[G0W0 from r²SCAN] orthorhombic YAsTe in Pnma: calculated E_g^G₀W₀ = 0.58 eV